Task: estimate the r2SCAN result for orthorhombic Mg$_{5}$Ag$_{6}$Zn (#71).
Answer: C44 55.3 GPa, C55 14.6 GPa and C66 55.3 GPa

Q: What does r2SCAN give for trigonal CaMgAg$_{2}$Ga$_{2}$ (#164)?
A: The C11 is 135 GPa, the C12 is 55.5 GPa, the C13 is 28.2 GPa, the C33 is 77.6 GPa, the C44 is 23.3 GPa and the C14 is 7.4 GPa.

Q: What does r2SCAN give for triclinic PdAg$_{2}$Zn$_{9}$ (#2)?
A: The C45 is 2.0 GPa, the C46 is 7.1 GPa and the C56 is -3.0 GPa.

Q: What does r2SCAN give for tetragonal Pt$_{5}$InSb (#123)?
A: The C11 is 257 GPa, the C12 is 156 GPa, the C13 is 169 GPa, the C33 is 253 GPa, the C44 is 74.6 GPa and the C66 is 91.0 GPa.

Q: What does r2SCAN+U give for triclinic Ca$_{2}$NbVO$_{6}$ (#2)?
A: The C45 is -4.1 GPa, the C46 is 2.2 GPa and the C56 is 2.5 GPa.

Q: What does r2SCAN+rVV10 give for triclinic C12H12AgN3O5 (#2)?
A: The C11 is 24.9 GPa, the C12 is 11.2 GPa, the C13 is 17.4 GPa, the C22 is 23.0 GPa, the C23 is 11.1 GPa and the C33 is 39.9 GPa.

Task: estimate the r2SCAN+rVV10 result for monoclinic Ba$_{8}$PtO$_{2}$ (#12).
Answer: C11 16.2 GPa, C12 10.0 GPa, C13 6.0 GPa, C22 12.6 GPa, C23 6.9 GPa and C33 22.2 GPa

Q: What does r2SCAN give for orthorhombic NbNi$_{2}$Rh (#59)?
A: The C11 is 416 GPa, the C12 is 169 GPa, the C13 is 160 GPa, the C22 is 383 GPa, the C23 is 178 GPa and the C33 is 371 GPa.